DFT results

crystal; symmetry; method; result
diamond-cubic Ge; Fd-3m; DFT-PBE; volume of the unit cell (8 atoms) 191.0 Å³
triclinic NbPTe3Se; P-1; r2SCAN+rVV10; unit cell volume (48 atoms) 1292 Å³